Computed values

We ran GGA-PBEsol on InN2Sc (P-4m2) ((001) in-plane biaxial strain of +1%) and found that its elastic constant C13 is 120.6 GPa, its elastic constant C33 is 151.8 GPa, its elastic constant C44 is 62.29 GPa, its strain energy Es is 1.046 meV/atom, its half-trace of the in-plane stress tensor (compression negative) is 1.207 GPa and its Poisson's ratio from the Hill-averaged bulk and shear moduli is 0.354.

When BeS2SeZn2 (P3m1) is calculated with GGA-PBEsol, the elastic constant C13 is 45.42 GPa, the elastic constant C33 is 157.2 GPa, the elastic constant C44 is 32.33 GPa, the Poisson's ratio from the Hill-averaged bulk and shear moduli is 0.296, the longitudinal sound velocity vl (polycrystalline) is 5.470 km/s and the S-wave velocity of the polycrystalline material is 2.945 km/s.